Computed values

Mg2TiO2(BO3) in Pbam was studied in r2SCAN+U, where its average Mg Bader charge equals 1.76 e, its average Ti Bader charge equals 2.03 e, its average B Bader charge equals 2.41 e and its average O Bader charge equals -1.59 e.
RbGaMo2O8 in No. 164 was studied in DFT-r2SCAN, where its average Rb Bader charge equals 0.90 e, its average Ga Bader charge equals 2.13 e, its average Mo Bader charge equals 2.74 e and its average O Bader charge equals -1.07 e.